Calculated properties

Q: What does Boltzmann equation in r2SCAN+rVV10, with Hg's mass set to 112.4 give for Hg2CdZnS4 (I-42m) (temperature: 300, mass of: Hg, mass: 112.4)?
A: The average lattice thermal conductivity at 300 K (BTE, r2SCAN) with the atomic mass of one element changed is 1.12 W m⁻¹ K⁻¹, the maximum directional κ_L at 300 K from the r2SCAN phonon Boltzmann transport equation with one element's mass modified is 1.26 W m⁻¹ K⁻¹, the smallest principal component of the lattice thermal conductivity tensor at 300 K from the Boltzmann transport equation with r²SCAN and a modified mass for one element is 0.86 W m⁻¹ K⁻¹, the r2SCAN-BTE phonon thermal conductivity anisotropy factor (highest/lowest direction) at 300 K after changing the atomic mass of one element is 1.47, the direction-averaged κ_L at 300 K without isotope scattering (r2SCAN phonon BTE, modified atomic mass for one element) is 1.13 W m⁻¹ K⁻¹ and the mean fractional linewidth ⟨Γ/ω⟩ at T = 300 K from the phonon BTE (r2SCAN, one element assigned a different mass) is 3.95 %.

Task: estimate the r2SCAN+rVV10 with dielectric-dependent hybrid r2SCAN band edges result for I-42d ZnSiAs2(100) on I-42d ZnGeP2(100), fit 3 (remark: not checked against measurements).
Answer: valence band step from ZnGeP2 to ZnSiAs2 0.22 eV and conduction band step from ZnGeP2 to ZnSiAs2 0.12 eV

Q: What does r2SCAN+rVV10 give for NaSnN (P63mc)?
A: The first-order pressure coefficient of the electronic gap is 80.3 meV/GPa, the theoretical bandgap volume deformation potential α_V is -4.72 eV, the theoretical slope of the minimum direct gap vs. ln(V/V_0) is -4.35 eV and the hydrostatic bulk modulus is 58.8 GPa.

Q: What does GGA-PBEsol give for Be5Si3 (P3m1, No. 156)?
A: The net magnetic moment μ is 0.0 μB/atom.

Task: estimate the HSE06+SOC result for valence-band holes in BaCdPF (P4/nmm, No. 129).
Answer: absolute Seebeck coefficient S(T = 300 K) at doping level N = 1e+18 cm⁻³ 580 μV/K, absolute Seebeck coefficient S(T = 300 K) at doping level N = 1e+19 cm⁻³ 384 μV/K, absolute Seebeck coefficient S(T = 300 K) at doping level N = 1e+20 cm⁻³ 200 μV/K and absolute Seebeck coefficient S(T = 300 K) at doping level N = 1e+21 cm⁻³ 45 μV/K

Task: estimate the r2SCAN+rVV10 result for glassy Se-Sb-Si-Te (28 at.% Sb, 27 at.% Si and 10 at.% Te, balance Se) (remark: a learned potential made the glass; this method failed its lab check; its conductivities tend to be low).
Answer: κ_AF(100 K) 0.125 W m⁻¹ K⁻¹, κ_AF(150 K) 0.132 W m⁻¹ K⁻¹, κ_AF(200 K) 0.135 W m⁻¹ K⁻¹, κ_AF(250 K) 0.137 W m⁻¹ K⁻¹, κ_AF(400 K) 0.139 W m⁻¹ K⁻¹ and κ_AF(500 K) 0.140 W m⁻¹ K⁻¹

Q: What does HSE06+SOC give for valence-band holes in Ga2TaSbO8 (Cmmm, No. 65)?
A: The absolute Seebeck coefficient S(T = 900 K) at doping level N = 1e+18 cm⁻³ is 712 μV/K, the absolute Seebeck coefficient S(T = 900 K) at doping level N = 1e+19 cm⁻³ is 514 μV/K, the absolute Seebeck coefficient S(T = 900 K) at doping level N = 1e+20 cm⁻³ is 320 μV/K and the absolute Seebeck coefficient S(T = 900 K) at doping level N = 1e+21 cm⁻³ is 154 μV/K.

Task: estimate the HSE result for a (001)-oriented surface of LuOBr (lutetium oxybromide) (P4/nmm, No. 129) (outermost layer Br, subsurface Lu, from the bulk band edges).
Answer: surface electron affinity (EA) 2.4 eV

Task: estimate the r²SCAN result for Ti3NbC4 (I4/mmm, No. 139).
Answer: r2SCAN resistivity of a square wire of width 8 nm at 300 K 23.2 micro-ohm cm

Task: estimate the r2SCAN+SOC result for valence-band holes in Cu2MgSnTe4 (I-4, No. 82) (remark: The undoped crystal's own electrons and holes change the coefficient by 10 μV/K or more up to 10¹⁹ per cm³ at 300 K, up to 10²⁰ at 600 K and up to 10²⁰ at 900 K, and the second set's often at heavier doping and lower temperature too. Those values, of which some even have their sign reversed, hang on the gap, and on giving electrons and holes the same relaxation time. r2SCAN usually makes a gap too narrow. HSE06 gives these bands a gap of 0.54 eV).
Answer: maximum PF/τ at 300 K 5.2 ×10¹⁰ W/(m K² s), maximum PF/τ at 600 K 19 ×10¹⁰ W/(m K² s) and maximum PF/τ at 900 K 37 ×10¹⁰ W/(m K² s)

Q: What does r2SCAN with HSE06 band edges give for the Pt_Na defect in Na2PtH6 (Fm-3m, No. 225)?
A: The no. of unpaired electrons for defect charge -2 is 1.

Task: estimate the r2SCAN+rVV10 and r2SCAN result for MgIn2Te4 (magnesium indium telluride) (I-4, No. 82).
Answer: largest thickness-shear coupling k² 1.1 %, largest thin-film piezoelectric coefficient e_31,f 0.15 C/m² and maximum energy harvesting figure of merit 0.25 GPa

Task: estimate the r²SCAN result for the (001) surface of sillimanite (Al2SiO5) (Pnma) (ending in AlSiO2 over 2 O).
Answer: E_SS − E_V (filled surface states) 0.63 eV and isotropic surface stress f (tensile positive) -2.3 N/m

Task: estimate the r2SCAN+rVV10 result for KLiSnS2 (C2/m).
Answer: hole effective mass at 3° from the a axis 2.5 m0, hole effective mass along b 3.6 m0 and hole eff. mass (3° from ab-plane normal) 7.2 m0

Q: What does r²SCAN give for ThFe2SiC (Cmcm, No. 63)?
A: The modulus of rigidity is 89.8 GPa, the Young's modulus is 223 GPa, the Poisson's ratio ν is 0.24, the mass per unit volume is 8.57 g/cm³, the hydrostatic bulk modulus is 144 GPa and the elastic anisotropy (universal index) is 0.27.

Task: estimate the r2SCAN+U result for ZnMn3O7 (R-3, No. 148).
Answer: vibrational free energy at 50 K 79 meV/atom, vibrational free energy at 100 K 78 meV/atom, vibrational free energy at 200 K 73 meV/atom, vibrational free energy at 298 K 61 meV/atom, vibrational free energy at 600 K -9 meV/atom and vibrational free energy at 1000 K -155 meV/atom